DFT results

With derived from r²SCAN and from diffusion Monte Carlo on cohesion (with LDA's fixed nodes), we obtain for orthorhombic Be23Si5N22 [Pmm2, No. 25] a volumetric cohesive energy E_coh/V calculated with diffusion QMC of 0.742 eV/Å³.